Calculated properties

* RuNiGeSi (P4mm): PBEsol unit cell volume 49.49 Å³, number of formula units Z 1
* NbSiS2Br6 (P-1): r²SCAN+D4 unit cell volume (20 atoms) 621.8 Å³, volume per atom 31.09 Å³
* Cs2CdPdBr6 (Fm-3m): r²SCAN+rVV10 unit cell volume 1250 Å³, number of atoms in the cell 40
* SrAlGa (P-6m2): PET-OMat-S (machine-learned potential) unit cell volume (Z = 1) 81.35 Å³, volume per atom 27.12 Å³
* PtO2F2 (P-1): vdW-DF-cx unit cell volume 133.7 Å³, number of formula units Z 2, volume per atom 13.37 Å³
* Y2PtCu (P21/m): r2SCAN unit cell volume (8 atoms) 174.9 Å³
* LaTiSbO6 (Pna21): r2SCAN unit cell volume (Z = 4) 453.6 Å³
* Sr2ZrIrO6 (C2/m): MACE-MPA-0 (machine-learned potential) unit cell volume 270.1 Å³, number of formula units Z 2
* SrPt3P (I4mm): PBEsol unit cell volume (10 atoms) 178.5 Å³
* LuHCl (R-3m): r²SCAN+D3(BJ) unit cell volume (hexagonal axes) 302.9 Å³, number of formula units Z 6, volume per atom 16.83 Å³
* ScPt7 (Fm-3m): r2SCAN unit cell volume (Z = 4) 497.6 Å³
* LiFe3C (Pm-3m): SevenNet-l3i5 (machine-learned potential) unit cell volume 53.62 Å³, number of formula units Z 1
* Ag2CuSn (P3m1): LDA unit cell volume (4 atoms) 68.20 Å³, volume per atom 17.05 Å³
* VCr3Si (R3m): r2SCAN unit cell volume (hexagonal axes, 15 atoms) 185.5 Å³, volume per atom 12.37 Å³
* Ba4Pd3Zn (Pmm2): r2SCAN unit cell volume (Z = 1) 256.8 Å³
* Rb2CdO2 (Pbcn): PBE unit cell volume (Z = 4) 443.4 Å³